With r2SCAN, we obtain for rhombohedral Mg$_{2}$SnGeO$_{6}$ (R3) a unit cell volume (hexagonal axes) of 313.6 Å³ and a number of formula units Z of 3. Calculations on trigonal Ni$_{2}$In$_{2}$Ge (P-3m1) with PBEsol yield a volume of the conventional unit cell (Z = 1) of 80.38 Å³. Calculations on monoclinic Pb$_{3}$Sn$_{3}$Se$_{2}$Te$_{4}$ (C2/m) with HISS yield a unit-cell volume of 760.3 Å³ and a number of formula units Z of 2. Calculations on alpha-hexaboron monoxide with PET-OMat-S (machine-learned potential) yield a cell volume V (hexagonal axes) of 310.2 Å³ and a number of formula units Z of 6. Calculations on cubic Na3SbSe4 (I-43m) with PET-OMat-S (machine-learned potential) yield a unit cell volume (16 atoms) of 432.1 Å³ and a volume per atom of 27.01 Å³. Calculations on livingstonite (HgSb$_{4}$S$_{8}$) with PBE0 yield a unit cell volume (104 atoms) of 2750 Å³. With r2SCAN, we obtain for monoclinic La$_{8}$Co$_{3}$Rh (Cm) a unit cell volume (24 atoms) of 796.8 Å³ and a volume per atom of 33.20 Å³. Calculations on A15 V3Ge (Pm-3n) with r2SCAN+D3(BJ)-ATM yield a volume of the conventional unit cell (Z = 2) of 105.2 Å³. Calculations on Li3B5O8(OH)2 (P41212) with r2SCAN yield a unit-cell volume (Z = 4) of 676.0 Å³. Calculations on orthorhombic Ba$_{3}$Al$_{2}$Ge$_{2}$ (Immm) with r2SCAN yield a unit cell volume of 449.7 Å³ and a number of formula units Z of 2. With r2SCAN, we obtain for orthorhombic InSc$_{2}$Al$_{2}$N$_{5}$ (Imm2) a unit-cell volume (20 atoms) of 258.2 Å³ and a volume per atom of 12.91 Å³. With HSE06, we obtain for cubic La$_{3}$RuSb (Pm-3m) a unit-cell volume (5 atoms) of 158.9 Å³ and a volume per atom of 31.77 Å³. Calculations on hexagonal MnNi$_{3}$ (P6$_{3}$/mmc) with PBEsol yield a volume of the conventional unit cell (Z = 2) of 85.92 Å³. Calculations on orthorhombic Sm$_{2}$Co$_{5}$B$_{2}$ (Cmcm) with r2SCAN yield a unit cell volume (72 atoms) of 907.9 Å³ and a volume per atom of 12.61 Å³. Calculations on tetragonal germanium(IV) oxide (I-4) with MACE-MPA-0 (machine-learned potential) yield a unit cell volume (24 atoms) of 429.8 Å³. Calculations on HgCdO2 (C2/m) with r2SCAN+rVV10 yield a unit-cell volume (8 atoms) of 120.3 Å³.